DFT (r2SCAN) predicts that BaUTiO$_6$ (P2$_1$/c) has a hole effective mass along [010] of 1.2 m_e, a hole mass 3° off the ab-plane normal of 2.2 m_e and an effective mass of holes at 3° to the a-axis of 2.3 m_e.
DFT (r2SCAN) predicts that ScNb$_2$B$_6$ (P6/mmm) has a mass density of 5.79 g/cc, an energy above the convex hull of competing phases of 19 meV per atom, an E$_{coh}$ per atom of 6.89 eV per atom and an electronic DOS g(E$_F$) of 0.21 per eV per atom.
TM gives CdHg$_3$Ge$_2$Si$_2$P$_8$ (C2) (remark: doubtful: it includes the strain energy of another functional's geometry) a formation enthalpy of 0.09 eV per atom.
DFT (r2SCAN) gives Ba$_2$Mg$_4$GaSn$_3$ (P$\bar{4}$m2) (+0.5% strain applied along the [001] axis) an electronic DOS in a window of about ±0.2 eV centered on the Fermi energy of 0.353 states/eV per atom, an elastic strain energy of 0.040 meV per atom and a σ$_{uniaxial}$ (tensile > 0) of 0.275 GPa.
DFT (r2SCAN) predicts that Mg$_3$Hf$_2$NbN$_6$ (C2/m) has a real part of the dielectric function at 633 nm of 5.6 and an imaginary part of the dielectric function at 633 nm of 0.57.
DFT (r2SCAN) predicts that 4H-SiC (P6$_3$mc) has an implicit (volume expansion) part of the temperature derivative of the energy gap at 300 K of -0.01 meV/K, a thermal-expansion term of the zero-point band-gap renormalisation of -6 meV and an implicit (lattice dilation) shift of E$_g$ at 300 K from its static-lattice value of -7 meV.
BLYP predicts that niobium at the copper position in LTO La$_2$CuO$_4$ (on 1 of 4 sublattice sites) has an electronic DOS in a window of about ±0.4 eV centered on the Fermi energy of 0.019 states/eV per atom.
DFT (r2SCAN) gives a dilute Nb impurity in Zr$_3$Ti$_2$Ga$_3$ (P6$_3$/mcm) (remark: it replaces Ti) a ΔH$_{soln}$ (at solute saturation) of 0.09 eV and a volume change ΔV of 0.3 Å³ per solute atom.
DFT (r2SCAN) predicts that NiZrS$_2$ (Pnma) has a real part of the dielectric function at 633 nm of 4.8 and an imaginary part of the dielectric function at 633 nm of 13.
DFT (r2SCAN) gives CuFeO (P4/nmm) an ε$_2$^inter(0.5 eV) of 28, an ε$_2$^inter(0.75 eV) of 41, an ε$_2$^inter(1 eV) of 30, an ε$_2$^inter(1.25 eV) of 19, an ε$_2$^inter(1.5 eV) of 12 and an ε$_2$^inter(2 eV) of 8.8.
r2SCAN+rVV10 predicts that Cu$_2$ScTe$_3$ (P2$_1$/m) has an electron occupation of the 5p subshell per tellurium atom of 4.5 and a centre of gravity of the occupied Te 5p states with respect to the Fermi energy of -2.50 eV.
r2SCAN+rVV10 with HSE06 band edges predicts that hydrogen at an interstitial site in K$_2$SeBr$_6$ (P4/mnc) has a N$_{unpaired}$ (q = +1) of 0.00, a N$_{unpaired}$ (q = 0) of 1 and a N$_{unpaired}$ (q = -1) of 0.00.
DFT (r2SCAN) gives InGeNbO$_6$ (P4$_2$nm) a mean Bader basin volume V$_{Bader}$ of In of 11.3 Å3, a mean Bader basin volume V$_{Bader}$ of Ge of 6.1 Å3, a mean Bader basin volume V$_{Bader}$ of Nb of 9.0 Å3 and a mean Bader basin volume V$_{Bader}$ of O of 12.5 Å3.
diffusion Monte Carlo on cohesion (with LDA's fixed nodes, against r2SCAN) predicts that Y2Zr4O11 (C2/m) has a DMC correction to E$_{coh}$ of 0.13 eV per atom.
r2SCAN with spin–orbit coupling predicts that n-type carriers in NaSmTe$_2$ (R$\bar{3}$m) (remark: The undoped crystal's own electrons and holes change the coefficient by 10 μV/K or more up to 10¹⁸ per cm³ at 900 K, and the second set's often at heavier doping and lower temperature too. Those values hang on the gap, and on giving electrons and holes the same relaxation time. r2SCAN usually makes a gap too narrow. In the DFT code and without spin-orbit coupling, HSE06 gives these bands a gap of 1.72 eV) has a thermopower at 900 K for a doping level of 1e+18 cm⁻³ of -650 μV K⁻¹, a thermopower at 900 K for a doping level of 1e+19 cm⁻³ of -466 μV K⁻¹, a thermopower at 900 K for a doping level of 1e+20 cm⁻³ of -272 μV K⁻¹ and a thermopower at 900 K for a doping level of 1e+21 cm⁻³ of -109 μV K⁻¹.
DFT (r2SCAN) gives YSc$_3$(BO$_3$)$_4$ (P$\bar{1}$) (300 K) a κ$_L$ ∥ a (within one 100 nm grain) of 5.9 W/(m K), a lattice thermal conductivity along the b axis within a single 100 nm grain of 5.1 W/(m K) and a phonon thermal conductivity in the c direction inside one 100 nm grain of 5.2 W/(m K).
r2SCAN+rVV10 gives an InPO$_4$ (001) (Cmcm)/GeSe (100) (Pnma) junction a minimum distance across the interface d$_{min}$ of 1.85 angstrom.
r2SCAN+rVV10 predicts that RbCuMgSe$_2$ (Cmme) has a slope of E$_g$ versus pressure of -85.6 meV/GPa, a calculated band-gap deformation potential dE_g/d ln V of 2.15 eV, a calculated volume deformation potential of the minimum direct band gap of 2.03 eV and a B of 25.1 GPa.
DFT (r2SCAN) gives the (11-2) surface of KAgZnSiO4 (Pc) a specific surface energy of 0.79 J/m2.
GW (G0W0@HSE06) predicts that C$_4$H$_9$PO$_4$Se (Pc) (under 2 GPa pressure) has a calculated band gap of 6.74 eV.
DFT (r2SCAN) predicts that Cs$_2$Tl$_2$PtO$_6$ (C2/m) has a splitting of the top two valence bands of 0.01 eV.
HSE06 with spin–orbit coupling predicts that n-type carriers in Hg$_2$As$_3$Br (C2/c) has a thermopower at 900 K for a doping level of 1e+18 cm⁻³ of -607 μV K⁻¹, a thermopower at 900 K for a doping level of 1e+19 cm⁻³ of -410 μV K⁻¹, a thermopower at 900 K for a doping level of 1e+20 cm⁻³ of -223 μV K⁻¹ and a thermopower at 900 K for a doping level of 1e+21 cm⁻³ of -74 μV K⁻¹.
r2SCAN+rVV10 gives a Si$_2$N$_2$O (010) (Cmc2$_1$)/phosphorene junction, which rearranged (remark: an idealized interface; this method failed its lab check) an inverse interfacial capacitance density in the optical limit of -0.8 m²/F and a ΔEOT (frozen ions) of -0.3 angstrom.
DFT (r2SCAN) predicts that Li$_2$IrF$_6$ (P4$_2$/mnm) has a convex hull distance ΔE$_{hull}$ of 0.0 meV per atom, an E$_{coh}$ per atom of 4.13 eV per atom, a mass density of 5.45 g/cc, a formation energy with SOC of -2.425 eV per atom and a SOC-corrected cohesive energy of 4.07 eV per atom.
rev-vdW-DF2 predicts that Hf$_3$VS$_8$ (R$\bar{3}$m) has a unit-cell edge length a of 7.064 angstrom, a unit cell dimension c of 17.80 angstrom, a mass density of 5.457 g/cc and an average nearest-neighbour interatomic distance of 2.462 angstrom.
DFT (r2SCAN) predicts that WMo2TaO8 (P2/m) (+2.25% shear strain between [100] and [001]) has an electronic DOS in a window of about ±0.4 eV centered on the Fermi energy of 0.421 states/eV per atom, an elastic strain energy of 5.558 meV per atom and a shear stress τ of 7.068 GPa.
DFT (r2SCAN) predicts that Ag$_4$Au$_2$Sn (C2/m) has a silver electric field gradient (V$_{zz}$) of -4.26 ×10²¹ V/m², an EFG asymmetry (Ag) of 0.48, a tin electric field gradient (V$_{zz}$) of 11.0 ×10²¹ V/m² and an EFG asymmetry (Sn) of 0.12.
DFT (r2SCAN) gives Er$_4$Mg$_7$Ge$_6$ (C2/m) a volume of 21.3 A^3/atom.
hybrid DFT (HSE06) gives boron at the aluminum position in non-crystalline Al$_{28.57}$Mg$_{14.29}$O$_{57.14}$ (mean across sites) (remark: this method missed its lab check; a learned potential made the glass; only 2 of 6 sites gave a value) an E$_{vert}$(+1→0) referenced to the valence band maximum of 2.51 eV and a vertical charge transition level below the CBM, charge +1 to 0 of 2.70 eV.
DFT (r2SCAN) gives WCoNi (Imm2) a calculated band gap in the presence of spin-orbit coupling of 0.00 eV.
DFT (r2SCAN) predicts that Zr$_5$PdZn$_4$ (P4/mmm) has an electron occupation of the 4d subshell per zirconium atom of 3.4, a centre of gravity of the occupied Zr 4d states with respect to the Fermi energy of -1.92 eV, an electron occupation of the 4d subshell per palladium atom of 9.2, a centre of gravity of the occupied Pd 4d states with respect to the Fermi energy of -3.84 eV, an electron occupation of the 3d subshell per zinc atom of 9.9 and a centre of gravity of the occupied Zn 3d states with respect to the Fermi energy of -7.39 eV.
r2SCAN+rVV10 with dielectric-dependent hybrid r2SCAN band edges gives GaP (110) (F$\bar{4}$3m) covered by Si (110) (Fd$\bar{3}$m) a band offset VBM(Si) − VBM(GaP) of 0.45 eV. In experiments on the interface of Si with GaP, the valence band offset is 0.8 eV (in size, (110) face, amorphous or crystalline Si on GaP(110), photoemission).